Simulation summary

| compound | space group | functional | total magnetic moment [μB per formula unit] |
|---|---|---|---|
| PdHfO4 | Cmmm | r²SCAN | 0.00 |